Computed values

Calculations on trigonal BAl2Sb2As (P3m1) with SevenNet-0 (machine-learned potential) yield a cell volume (12 atoms) of 283.1 Å³ and a volume per atom of 23.60 Å³.
With SCAN, we obtain for fcc molybdenum a cell volume of 63.23 Å³ and a number of atoms in the cell of 4.
With DFT (r2SCAN), we obtain for monoclinic NaAgSnS3 (Cc) a cell volume (24 atoms) of 628.1 Å³.
Calculations on tetragonal RuRhAl2 (P4/mmm) with hybrid DFT (HSE06) yield a cell volume (Z = 1) of 52.35 Å³ and a volume per atom of 13.09 Å³.
Calculations on Ba2NiP (Imm2) with r²SCAN+rVV10 yield a cell volume (8 atoms) of 287.1 Å³.
With DFT (PBEsol), we obtain for orthorhombic Ba2Mn2FeCoP4 (C222) a cell volume (Z = 2) of 347.5 Å³.
Calculations on monoclinic SrSnSe2 (Cm) with DFT (r2SCAN) yield a cell volume of 239.9 Å³ and a number of atoms in the cell of 8.
Calculations on AgMgPS4 (Pna21) with DFT (r2SCAN) yield a cell volume (28 atoms) of 614.9 Å³.
Calculations on Ti2GeC MAX phase (P63/mmc) with DFT (r2SCAN) yield a cell volume (Z = 2) of 106.4 Å³ and a volume per atom of 13.30 Å³.
Calculations on tetragonal PbSnS2 (P4/mmm) with DFT-LDA yield a cell volume of 96.73 Å³, a number of formula units Z of 1 and a volume per atom of 24.18 Å³.
With DFT (PBE), we obtain for trigonal HfW2MoN4 (P3m1) a cell volume of 84.62 Å³ and a number of atoms in the cell of 8.
With PET-OMAD-S (machine-learned potential), we obtain for trigonal BaZn2As2 (P-3m1) a cell volume of 117.5 Å³ and a number of formula units Z of 1.